Simulation summary

r²SCAN predicts that rhombohedral YbAB (YbAl3(BO3)4) (No. 155) (at 300 K) has an intragrain lattice thermal conductivity along a for a grain size of 100 nm of 5.0 W/m-K, an intragrain lattice thermal conductivity along b for a grain size of 100 nm of 5.0 W/m-K and a single-grain lattice thermal conductivity κ_l (c axis, 100 nm grain) of 5.5 W/m-K.